Q: What does r2SCAN+rVV10 give for Ba$_{5}$PtSb$_{2}$ in Pnma, No. 62?
A: The saturation magnetic polarisation J$_{s}$ is 0.010 T and the P(E$_{F}$) is -10 %.